DFT results

HSE06 hybrid DFT gives C12H10Mn2N4O10 (#14) a calculated band gap E_g of 3.2 eV.
r2SCAN with HSE06 band edges gives a S interstitial in olivine-type Mg2SiS4 (#62) a number of unpaired spins in charge state +2 of 0.00, a number of unpaired spins in charge state +1 of 1, a number of unpaired spins in charge state 0 of 0.00 and a number of unpaired spins in charge state -2 of 0.00.
r2SCAN meta-GGA gives LiSiBS4 (#82) a basal-plane hole effective mass of 1.2 mₑ and a hole mass parallel to the c-axis of 0.79 mₑ.
r2SCAN meta-GGA predicts that Ru3Ir (#194) has a G of 202 GPa, a Young's modulus of 509 GPa, a lateral contraction ratio ν of 0.26, a density of 15.1 g cm⁻³, a bulk modulus (K) of 352 GPa and a universal anisotropic index of 0.09.
HSE06 hybrid DFT gives Ag2AsO4 (#70) a highest Ag on-site moment magnitude within atom-centered spheres of 0.27 μ_B and a highest O on-site moment magnitude within atom-centered spheres of 0.11 μ_B.
PET-MAD-S 1.6 (machine-learned potential) gives LaHg2Al (#225) a longitudinal sound velocity v_l (polycrystalline) of 2.895 km/s, a shear sound speed (polycrystalline) of 0.943 km/s and a Debye temperature from elastic wave velocities of 110.7 K.
r2SCAN+rVV10 with HSE06 band edges predicts that a F-on-Te substitution in YAgTe2 (#113) (remark: further charges may be stable) has a ZPL for capture of a valence-band hole (initial charge state -1) of 1.19 eV, a d_FC (hole capture, initial charge state -1) of 0.38 eV, a ⟨ħω⟩ (h⁺ capture, initial q = -1) of 18 meV, a lower-bound estimate of the Huang–Rhys parameter S for hole trapping in charge state -1 of 20.6, a classical nonradiative hole-trapping barrier (defect charge -1 before capture) of 0.44 eV and a photoluminescence peak energy for radiative recombination of a valence-band hole with the defect in charge state -1 of 0.81 eV.
GGA-PBEsol gives ZrAgZn (#189) an elastic stiffness coefficient c33 of 160.4 GPa, an elastic stiffness coefficient c44 of 44.88 GPa, a ν_VRH of 0.380, a longitudinal sound velocity v_l (polycrystalline) of 4.444 km/s, a shear sound speed (polycrystalline) of 1.954 km/s and a Debye temperature from elastic wave velocities of 251.7 K.
r2SCAN+rVV10 predicts that the indium monosulfide (100) (Pnnm)/lanthanum aluminate (110) (Pm-3m) interface has a work of separation per unit area of 0.66 J m-2, a minimum distance across the interface d_min of 2.10 Å and an interface dipole barrier of 0.52 eV.
r2SCAN meta-GGA gives SnGe5S2Te4 (Cm) a lowest zone-center optical phonon frequency (negative if imaginary) of 21.18 1/cm.
r2SCAN+D3 predicts that TbPO4 (I41/amd) (remark: the highest polar mode's) has an ω_TO(Γ) of 1062 1/cm.
r2SCAN with spin–orbit coupling predicts that Ni2Pd (#62) has a magnetocrystalline anisotropy K of 0.85 MJ/m³, a magnetocrystalline anisotropy energy of 0.097 meV per magnetic atom, an anisotropy field of 3.6 T, a hardness parameter κ of 1.75, a theoretical maximum energy product of 70 kJ/m³ and a spin-only saturation magnetization μ₀M_s of 0.59 T.